DFT results

Calculations on CaMnIrSi2 (I-4m2) with r2SCAN yield a V$_{zz}$(Ca) of -1.56 ×10²¹ V/m², a Ca-site field-gradient asymmetry parameter of 0.00, a Ca quadrupolar coupling constant C$_Q$ (absolute value) of 1.54 MHz, a highest NQR transition frequency for Ca of 0.331 MHz and a Mn-site field-gradient asymmetry parameter of 0.00.
Calculations on C$_6$H$_{10}$FNO$_4$ (No. 2) with r2SCAN+rVV10 yield a V$_{zz}$(N) of -5.55 ×10²¹ V/m², a N-site field-gradient asymmetry parameter of 0.49, a N quadrupolar coupling constant C$_Q$ (absolute value) of 2.74 MHz, a highest NQR transition frequency for N of 2.40 MHz, a V$_{zz}$(F) of 29.0 ×10²¹ V/m² and a F-site field-gradient asymmetry parameter of 0.04.
Calculations on Ni$_4$RhAl$_5$ (No. 123) with r2SCAN yield a V$_{zz}$(Rh) of 4.13 ×10²¹ V/m² and a Rh-site field-gradient asymmetry parameter of 0.00.
With r2SCAN, we obtain for BaCaAgF$_7$ (No. 14) a V$_{zz}$(Ag) of -3.41 ×10²¹ V/m², an Ag-site field-gradient asymmetry parameter of 0.14, a V$_{zz}$(Ba) of 5.74 ×10²¹ V/m², a Ba-site field-gradient asymmetry parameter of 0.56, a Ba quadrupolar coupling constant C$_Q$ (absolute value) of 32.7 MHz and a highest NQR transition frequency for Ba of 17.2 MHz.